DFT results

- delafossite CuAlO2 (R-3m): HSE06 calculated energy gap 3.5 eV
- wurtzite CdS: HSE06 calculated energy gap 2.3 eV [experimental value: band gap = 2.4 eV (295 K)]
- Ru₃TiO₈ (P2/m), biaxially strained by -1% in the (001) plane: PBE calculated energy gap 0.0 eV
- AlInScN₃ (P3m1), uniaxial strain ε = +2% along [0001]: PBEsol calculated energy gap 1.5 eV
- Mn2VF6 (P42/m): r²SCAN+U calculated energy gap 2.0 eV
- Tl4MnS3 (P3m1): r²SCAN calculated energy gap 0.3 eV
- Mg₂SiO₄ (Fd3̄m), biaxially strained by -1.6% in the (001) plane: HSE06@PBE calculated energy gap 7.1 eV [experimental value: unstrained Mg2SiO4 (forsterite, Pnma): band gap = 7.8 eV]
- AlLiRb₂F₆ (Fm3̄m): an optimally tuned hybrid with spin-orbit coupling calculated energy gap 13.5 eV
- hexagonal ZrO (P-62m): PBE calculated energy gap 0.0 eV
- CePbAl2O6 (R32), -3.6% biaxial strain in the (0001) plane, other dimensions held: PBE calculated energy gap 0.3 eV
- MnCs₂Te₂ (Ibam): HSE06 calculated energy gap 3.2 eV
- Sc2Ti2ON3 (R-3m): r²SCAN calculated energy gap 0.0 eV
- PdK₂F₄ (I4/mmm): HSE06 calculated energy gap 4.5 eV
- Al₂GaBO₆ (Pmn2₁): r²SCAN calculated energy gap 5.3 eV
- RhRu (P6̄m2): RPBE calculated energy gap 0.0 eV
- WNa₃N₃ (Cc), biaxially strained by +1% in the (010) plane: r²SCAN calculated energy gap 2.0 eV